DFT results

Compound	Symmetry	System	Method	W_ad on Al(001) (r²SCAN+rVV10) [J/m2]
Fe5Ir3	#123	partner: Al(001)	r2SCAN+rVV10	4.61